First-principles data

Q: What does DFT-r2SCAN give for Li2Ca3Sc4O8 (lithium calcium scandium oxide) (P-3m1)?
A: The optical transmission window width above the lowest-energy plasmon is 2.84 eV, the hyperbolic bandwidth is 0.90 eV, the C*_ab is 20, the CIELAB lightness is 87, the a* is -13 and the b* value is 16.

Task: estimate the DFT-r2SCAN result for SrYHf2N4 (strontium yttrium hafnium nitride) (Imma).
Answer: optical transmission window width above the lowest-energy plasmon 0.73 eV, hyperbolic bandwidth 0.00 eV, C*_ab 25, CIELAB lightness 39, a* -8 and b* value -24

Task: estimate the DFT-r2SCAN result for LaB2C2 (P4/mbm).
Answer: optical transmission window width above the lowest-energy plasmon 0.00 eV, hyperbolic bandwidth 0.00 eV, C*_ab 7, CIELAB lightness 56, a* 7 and b* value 0.0